{"compound": "yavapaiite-type BaGe(PO4)2", "space_group": "C2/m", "system": "electrons", "method": "HSE06 + spin-orbit coupling", "highest power factor over relaxation time (with a coefficient of at least 100 microvolt per K, 300 K) [×10¹⁰ W/(m K² s)]": 3.3, "highest power factor over relaxation time (with a coefficient of at least 100 microvolt per K, 600 K) [×10¹⁰ W/(m K² s)]": 18}
{"compound": "InZn2AgS4", "space_group": "I-42m", "system": "mobile electrons", "method": "HSE06 + spin-orbit coupling", "highest power factor over relaxation time (300 K) [×10¹⁰ W/(m K² s)]": 1.7, "highest power factor over relaxation time (600 K) [×10¹⁰ W/(m K² s)]": 4.8, "highest power factor over relaxation time (900 K) [×10¹⁰ W/(m K² s)]": 8.5}
{"compound": "Ir3DyB2", "space_group": "P6/mmm", "system": "mobile electrons", "method": "r2SCAN + spin-orbit coupling", "remark": "The undoped crystal's own electrons and holes change the coefficient by 10 μV/K or more up to 10²¹ per cm³ at 300 K, up to 10²¹ at 600 K and up to 10²¹ at 900 K, and the second set's often at heavier doping and lower temperature too. Those values hang on the overlap, and on giving electrons and holes the same relaxation time. r2SCAN can close a real gap. In the DFT code and without spin-orbit coupling, HSE06 gives these bands no gap", "highest power factor over relaxation time (300 K) [×10¹⁰ W/(m K² s)]": 6.8, "highest power factor over relaxation time (600 K) [×10¹⁰ W/(m K² s)]": 17, "highest power factor over relaxation time (900 K) [×10¹⁰ W/(m K² s)]": 29}
{"compound": "AuK2P", "space_group": "Cmcm", "system": "mobile electrons", "method": "HSE06 + spin-orbit coupling", "highest power factor over relaxation time (300 K) [×10¹⁰ W/(m K² s)]": 6.7, "highest power factor over relaxation time (600 K) [×10¹⁰ W/(m K² s)]": 17, "highest power factor over relaxation time (900 K) [×10¹⁰ W/(m K² s)]": 28}
{"compound": "PdLaAs", "space_group": "P6_3/mmc", "system": "free holes", "method": "r2SCAN + spin-orbit coupling", "remark": "The undoped crystal's own electrons and holes change the coefficient by 10 μV/K or more up to 10²⁰ per cm³ at 300 K, up to 10²⁰ at 600 K and up to 10²⁰ at 900 K, and the second set's often at heavier doping and lower temperature too. Those values, of which some even have their sign reversed, hang on the overlap, and on giving electrons and holes the same relaxation time. r2SCAN can close a real gap. HSE06 gives these bands no gap", "highest power factor over relaxation time (300 K) [×10¹⁰ W/(m K² s)]": 2.3, "highest power factor over relaxation time (600 K) [×10¹⁰ W/(m K² s)]": 6.9, "highest power factor over relaxation time (900 K) [×10¹⁰ W/(m K² s)]": 12}
{"compound": "InCuP2Se6", "space_group": "P-31c", "system": "free holes", "method": "r2SCAN + spin-orbit coupling", "remark": "The undoped crystal's own electrons and holes change the coefficient by 10 μV/K or more up to 10¹⁹ per cm³ at 600 K and up to 10²⁰ at 900 K, and the second set's often at heavier doping and lower temperature too. Those values, of which some even have their sign reversed, hang on the gap, and on giving electrons and holes the same relaxation time. r2SCAN usually makes a gap too narrow", "highest power factor over relaxation time (300 K) [×10¹⁰ W/(m K² s)]": 13, "highest power factor over relaxation time (900 K) [×10¹⁰ W/(m K² s)]": 16}
{"compound": "ordered Hg0.75Cd0.25Se", "space_group": "Pmn2_1", "system": "mobile electrons", "method": "r2SCAN + spin-orbit coupling", "remark": "The undoped crystal's own electrons and holes change the coefficient by 10 μV/K or more up to 10¹⁸ per cm³ at 300 K, up to 10¹⁸ at 600 K and up to 10¹⁹ at 900 K, and the second set's often at heavier doping and lower temperature too. Those values hang on the gap, and on giving electrons and holes the same relaxation time. r2SCAN can close a real gap. HSE06 gives these bands a gap of 0.21 eV", "highest power factor over relaxation time (300 K) [×10¹⁰ W/(m K² s)]": 0.64, "highest power factor over relaxation time (600 K) [×10¹⁰ W/(m K² s)]": 2.0, "highest power factor over relaxation time (900 K) [×10¹⁰ W/(m K² s)]": 4.0}
{"compound": "HfCu2S3", "space_group": "P2_1/m", "system": "free holes", "method": "r2SCAN + spin-orbit coupling", "remark": "The undoped crystal's own electrons and holes change the coefficient by 10 μV/K or more up to 10¹⁸ per cm³ at 600 K and up to 10¹⁹ at 900 K, and the second set's often at heavier doping and lower temperature too. Those values hang on the gap, and on giving electrons and holes the same relaxation time. r2SCAN usually makes a gap too narrow", "highest power factor over relaxation time (with a coefficient of at least 100 microvolt per K, 300 K) [×10¹⁰ W/(m K² s)]": 4.6}
{"compound": "MgCd2ZnO4", "space_group": "Imma", "system": "holes", "method": "r2SCAN + spin-orbit coupling", "remark": "The undoped crystal's own electrons and holes change the coefficient by 10 μV/K or more up to 10¹⁸ per cm³ at 900 K, and the second set's often at heavier doping and lower temperature too. Those values hang on the gap, and on giving electrons and holes the same relaxation time. r2SCAN usually makes a gap too narrow. HSE06 gives these bands a gap of 1.92 eV", "highest power factor over relaxation time (300 K) [×10¹⁰ W/(m K² s)]": 53, "highest power factor over relaxation time (600 K) [×10¹⁰ W/(m K² s)]": 110, "highest power factor over relaxation time (900 K) [×10¹⁰ W/(m K² s)]": 140}
{"compound": "HgCuAgGeS4", "space_group": "I-4", "system": "mobile electrons", "method": "HSE06 + spin-orbit coupling", "highest power factor over relaxation time (300 K) [×10¹⁰ W/(m K² s)]": 1.5, "highest power factor over relaxation time (600 K) [×10¹⁰ W/(m K² s)]": 4.1, "highest power factor over relaxation time (900 K) [×10¹⁰ W/(m K² s)]": 9.4}
{"compound": "LiSr2Si3", "space_group": "Fddd", "system": "holes", "method": "r2SCAN + spin-orbit coupling", "remark": "The undoped crystal's own electrons and holes change the coefficient by 10 μV/K or more up to 10²⁰ per cm³ at 300 K, up to 10²⁰ at 600 K and up to 10²¹ at 900 K, and the second set's often at heavier doping and lower temperature too. Those values, of which some even have their sign reversed, hang on the gap, and on giving electrons and holes the same relaxation time. r2SCAN usually makes a gap too narrow. HSE06 gives these bands no gap", "highest power factor over relaxation time (300 K) [×10¹⁰ W/(m K² s)]": 8.2, "highest power factor over relaxation time (600 K) [×10¹⁰ W/(m K² s)]": 12, "highest power factor over relaxation time (900 K) [×10¹⁰ W/(m K² s)]": 6.8}
{"compound": "TaGaBaO5", "space_group": "C2/c", "system": "mobile electrons", "method": "r2SCAN + spin-orbit coupling", "highest power factor over relaxation time (with a coefficient of at least 100 microvolt per K, 300 K) [×10¹⁰ W/(m K² s)]": 3.8}
{"compound": "Y2SrS4", "space_group": "Cmcm", "system": "free holes", "method": "HSE06 + spin-orbit coupling", "highest power factor over relaxation time (600 K) [×10¹⁰ W/(m K² s)]": 15}
{"compound": "As2Se2S", "space_group": "C2/m", "system": "mobile electrons", "method": "r2SCAN + spin-orbit coupling", "remark": "The undoped crystal's own electrons and holes change the coefficient by 10 μV/K or more up to 10¹⁸ per cm³ at 900 K, and the second set's often at heavier doping and lower temperature too. Those values hang on the gap, and on giving electrons and holes the same relaxation time. r2SCAN usually makes a gap too narrow. HSE06 gives these bands a gap of 1.18 eV", "highest power factor over relaxation time (with a coefficient of at least 100 microvolt per K, 300 K) [×10¹⁰ W/(m K² s)]": 6.5}
{"compound": "CuBiO2", "space_group": "P2_1/m", "system": "mobile electrons", "method": "HSE06 + spin-orbit coupling", "highest power factor over relaxation time (300 K) [×10¹⁰ W/(m K² s)]": 4.3, "highest power factor over relaxation time (600 K) [×10¹⁰ W/(m K² s)]": 15, "highest power factor over relaxation time (900 K) [×10¹⁰ W/(m K² s)]": 28}
{"compound": "Sn4Sr4O11", "space_group": "P1", "system": "mobile electrons", "method": "r2SCAN + spin-orbit coupling", "highest power factor over relaxation time (300 K) [×10¹⁰ W/(m K² s)]": 14, "highest power factor over relaxation time (600 K) [×10¹⁰ W/(m K² s)]": 31, "highest power factor over relaxation time (900 K) [×10¹⁰ W/(m K² s)]": 39}
{"compound": "scheelite-type SrMoO4", "space_group": "I41/a", "system": "holes", "method": "HSE06 + spin-orbit coupling", "highest power factor over relaxation time (300 K) [×10¹⁰ W/(m K² s)]": 18, "highest power factor over relaxation time (600 K) [×10¹⁰ W/(m K² s)]": 27, "highest power factor over relaxation time (900 K) [×10¹⁰ W/(m K² s)]": 28}
{"compound": "InGaSb2", "space_group": "I-42d", "system": "holes", "method": "HSE06 + spin-orbit coupling", "highest power factor over relaxation time (with a coefficient of at least 100 microvolt per K, 900 K) [×10¹⁰ W/(m K² s)]": 25}
{"compound": "BaCuGaF6", "space_group": "C2", "system": "electrons", "method": "HSE06 + spin-orbit coupling", "highest power factor over relaxation time (300 K) [×10¹⁰ W/(m K² s)]": 3.3, "highest power factor over relaxation time (600 K) [×10¹⁰ W/(m K² s)]": 9.1, "highest power factor over relaxation time (900 K) [×10¹⁰ W/(m K² s)]": 16}
{"compound": "TaInO3", "space_group": "C2/m", "system": "free holes", "method": "r2SCAN + spin-orbit coupling", "highest power factor over relaxation time (300 K) [×10¹⁰ W/(m K² s)]": 16, "highest power factor over relaxation time (600 K) [×10¹⁰ W/(m K² s)]": 24, "highest power factor over relaxation time (900 K) [×10¹⁰ W/(m K² s)]": 27}
{"compound": "Sr2GeS4", "space_group": "P2_1/m", "system": "mobile electrons", "method": "r2SCAN + spin-orbit coupling", "highest power factor over relaxation time (300 K) [×10¹⁰ W/(m K² s)]": 7.6, "highest power factor over relaxation time (600 K) [×10¹⁰ W/(m K² s)]": 18, "highest power factor over relaxation time (900 K) [×10¹⁰ W/(m K² s)]": 29}
{"compound": "Sn4SrTe5", "space_group": "Immm", "system": "mobile electrons", "method": "HSE06 + spin-orbit coupling", "highest power factor over relaxation time (with a coefficient of at least 100 microvolt per K, 300 K) [×10¹⁰ W/(m K² s)]": 11, "highest power factor over relaxation time (with a coefficient of at least 100 microvolt per K, 600 K) [×10¹⁰ W/(m K² s)]": 41}
{"compound": "Ga2BaSe2S2", "space_group": "Cccm", "system": "mobile electrons", "method": "r2SCAN + spin-orbit coupling", "highest power factor over relaxation time (with a coefficient of at least 100 microvolt per K, 300 K) [×10¹⁰ W/(m K² s)]": 2.7, "highest power factor over relaxation time (with a coefficient of at least 100 microvolt per K, 600 K) [×10¹⁰ W/(m K² s)]": 8.1, "highest power factor over relaxation time (with a coefficient of at least 100 microvolt per K, 900 K) [×10¹⁰ W/(m K² s)]": 18}
{"compound": "low-temperature monoclinic BaBiO3", "space_group": "P21/c", "system": "electrons", "method": "r2SCAN + spin-orbit coupling", "remark": "The undoped crystal's own electrons and holes change the coefficient by 10 μV/K or more up to 10¹⁸ per cm³ at 300 K, up to 10¹⁹ at 600 K and up to 10²⁰ at 900 K, and the second set's often at heavier doping and lower temperature too. Those values hang on the gap, and on giving electrons and holes the same relaxation time. r2SCAN usually makes a gap too narrow. HSE06 gives these bands a gap of 0.60 eV", "highest power factor over relaxation time (with a coefficient of at least 100 microvolt per K, 300 K) [×10¹⁰ W/(m K² s)]": 4.6, "highest power factor over relaxation time (with a coefficient of at least 100 microvolt per K, 600 K) [×10¹⁰ W/(m K² s)]": 21}
{"compound": "Ag2GeTe2Se", "space_group": "Cmc2_1", "system": "free holes", "method": "r2SCAN + spin-orbit coupling", "remark": "The undoped crystal's own electrons and holes change the coefficient by 10 μV/K or more up to 10¹⁸ per cm³ at 300 K, up to 10¹⁹ at 600 K and up to 10²⁰ at 900 K, and the second set's often at heavier doping and lower temperature too. Those values, of which some even have their sign reversed, hang on the gap, and on giving electrons and holes the same relaxation time. r2SCAN usually makes a gap too narrow. HSE06 gives these bands a gap of 0.53 eV", "highest power factor over relaxation time (300 K) [×10¹⁰ W/(m K² s)]": 9.6, "highest power factor over relaxation time (600 K) [×10¹⁰ W/(m K² s)]": 20, "highest power factor over relaxation time (900 K) [×10¹⁰ W/(m K² s)]": 26}
{"compound": "BaTa2O6", "space_group": "Pmma", "system": "electrons", "method": "r2SCAN + spin-orbit coupling", "highest power factor over relaxation time (300 K) [×10¹⁰ W/(m K² s)]": 11, "highest power factor over relaxation time (600 K) [×10¹⁰ W/(m K² s)]": 23, "highest power factor over relaxation time (900 K) [×10¹⁰ W/(m K² s)]": 36}
{"compound": "MoLi2O4", "space_group": "R-3", "system": "free holes", "method": "HSE06 + spin-orbit coupling", "remark": "The holes are so heavy that they may hop rather than move in bands, which the calculation assumes", "highest power factor over relaxation time (300 K) [×10¹⁰ W/(m K² s)]": 5.5, "highest power factor over relaxation time (600 K) [×10¹⁰ W/(m K² s)]": 4.9, "highest power factor over relaxation time (900 K) [×10¹⁰ W/(m K² s)]": 4.4}
{"compound": "Sr4Ba3O7", "space_group": "Immm", "system": "free holes", "method": "r2SCAN + spin-orbit coupling", "highest power factor over relaxation time (300 K) [×10¹⁰ W/(m K² s)]": 23, "highest power factor over relaxation time (600 K) [×10¹⁰ W/(m K² s)]": 53, "highest power factor over relaxation time (900 K) [×10¹⁰ W/(m K² s)]": 68}
{"compound": "Sn2Ca6NF", "space_group": "Fm-3m", "system": "free holes", "method": "HSE06 + spin-orbit coupling", "highest power factor over relaxation time (with a coefficient of at least 100 microvolt per K, 300 K) [×10¹⁰ W/(m K² s)]": 4.3, "highest power factor over relaxation time (with a coefficient of at least 100 microvolt per K, 600 K) [×10¹⁰ W/(m K² s)]": 14, "highest power factor over relaxation time (with a coefficient of at least 100 microvolt per K, 900 K) [×10¹⁰ W/(m K² s)]": 36}
{"compound": "TiCu2Te3", "space_group": "C2/m", "system": "free holes", "method": "r2SCAN + spin-orbit coupling", "remark": "The undoped crystal's own electrons and holes change the coefficient by 10 μV/K or more up to 10²⁰ per cm³ at 300 K, up to 10²⁰ at 600 K and up to 10²⁰ at 900 K, and the second set's often at heavier doping and lower temperature too. Those values hang on the overlap, and on giving electrons and holes the same relaxation time. r2SCAN can close a real gap", "highest power factor over relaxation time (300 K) [×10¹⁰ W/(m K² s)]": 5.1, "highest power factor over relaxation time (600 K) [×10¹⁰ W/(m K² s)]": 13, "highest power factor over relaxation time (900 K) [×10¹⁰ W/(m K² s)]": 21}
{"compound": "SnTiF6", "space_group": "C2/c", "system": "mobile electrons", "method": "r2SCAN + spin-orbit coupling", "remark": "The electrons are so heavy that they may hop rather than move in bands, which the calculation assumes", "highest power factor over relaxation time (300 K) [×10¹⁰ W/(m K² s)]": 3.4, "highest power factor over relaxation time (600 K) [×10¹⁰ W/(m K² s)]": 3.2}
{"compound": "Sr8PtSi2O14", "space_group": "C2", "system": "holes", "method": "HSE06 + spin-orbit coupling", "remark": "The holes are so heavy that they may hop rather than move in bands, which the calculation assumes", "highest power factor over relaxation time (300 K) [×10¹⁰ W/(m K² s)]": 4.1, "highest power factor over relaxation time (600 K) [×10¹⁰ W/(m K² s)]": 3.2, "highest power factor over relaxation time (900 K) [×10¹⁰ W/(m K² s)]": 2.4}